| Crystal | Symmetry | Theory | Remark | Result |
|---|---|---|---|---|
| Y7BCl12 | R-3 | r2SCAN+rVV10 | - | unit cell volume (hexagonal axes) 1511 Å³; number of formula units Z 3 |
| BaTl2Se2O8 | R-3m, No. 166 | hybrid DFT (HSE06) | - | unit cell volume (hexagonal axes, Z = 3) 694.8 Å³ |
| UIrS4 (uranium iridium sulfide) | P2/m, No. 10 | r2SCAN+rVV10 | - | unit cell volume 128.6 Å³; number of atoms in the cell 6 |
| Sn2Ge2SSe3 | R3m, No. 160 | DFT (PBEsol) | doubtful: it relaxed to a cell whose proportions differ from the given one's by over 8% | unit cell volume (hexagonal axes, 24 atoms) 560.8 Å³ |
| YSn3As4 (yttrium tin arsenide) | Pm-3m, No. 221 | DFT (r2SCAN) | - | unit cell volume 194.4 Å³; number of atoms in the cell 8 |
| KAlTaN3 (potassium aluminum tantalum nitride) | Cc, No. 9 | r2SCAN+rVV10 | - | unit cell volume (24 atoms) 346.6 Å³ |
| MgHg4STe4 | I-4m2, No. 119 | MACE-MPA-0 (machine-learned potential) | - | unit cell volume 690.0 Å³; number of atoms in the cell 20; volume per atom 34.50 Å³ |
| Y10Ga3Si3 (yttrium gallium silicide) | P-62m, No. 189 | DFT (r2SCAN) | - | unit cell volume (16 atoms) 410.2 Å³ |
| AgPo2I | P21/c, No. 14 | r2SCAN+rVV10 | - | unit cell volume 560.8 Å³; number of atoms in the cell 16 |
| PdCoOS | R3m, No. 160 | DFT (PBE) | - | unit cell volume (hexagonal axes) 159.7 Å³; number of formula units Z 3; volume per atom 13.31 Å³ |
| Hf-Pt compound Hf3Pt | Pm-3n, No. 223 | SOGGA | - | unit cell volume 150.3 Å³; number of formula units Z 2 |
| IrNiGe4 | P4/mmm | PET-OMat-S (machine-learned potential) | - | unit cell volume (Z = 1) 100.2 Å³ |
| Y-Os compound Y3Os | Pnma, No. 62 | DFT (r2SCAN) | - | unit cell volume 429.9 Å³; number of formula units Z 4 |
| CoPdSi2 (cobalt palladium silicide) | P21, No. 4 | DFT (r2SCAN) | - | unit cell volume 97.94 Å³; number of atoms in the cell 8 |
| PtAu5 | Cmmm | SevenNet-l3i5 (machine-learned potential) | - | unit cell volume 211.7 Å³; number of formula units Z 2; volume per atom 17.64 Å³ |
| TeO3 | R-3c | SevenNet-l3i5 (machine-learned potential) | - | unit cell volume (hexagonal axes, Z = 6) 291.5 Å³; volume per atom 12.15 Å³ |
| InB3Sb4 | Cm, No. 8 | hybrid DFT (HSE06) | - | unit cell volume (16 atoms) 344.5 Å³ |
| SrBeGeO4 | P63, No. 173 | DFT (r2SCAN) | - | unit cell volume 535.9 Å³; number of atoms in the cell 42 |
| orthorhombic perovskite LaGaO3 | - | PBE+D3 | - | unit cell volume 239.4 Å³; number of atoms in the cell 20 |
| ordered Sn0.5Ge0.25Si0.25 | R3m, No. 160 | SevenNet-0 (machine-learned potential) | - | unit cell volume (hexagonal axes) 344.6 Å³; number of atoms in the cell 12 |
| Zr-Fe-Pt compound Zr5FePt2 | Pbam, No. 55 | DFT (PBEsol) | - | unit cell volume (16 atoms) 306.3 Å³; volume per atom 19.14 Å³ |
| CuPt3O6 | Cmmm | r2SCAN+U | - | unit cell volume 223.6 Å³; number of atoms in the cell 20 |
| Ruddlesden–Popper Sr3V2O7 | I4/mmm, No. 139 | hybrid DFT (HSE06) | - | unit cell volume (24 atoms) 299.5 Å³ |
| rock-salt GaP | Fm-3m | DFT (PBE) | - | unit cell volume 137.3 Å³; number of atoms in the cell 8 |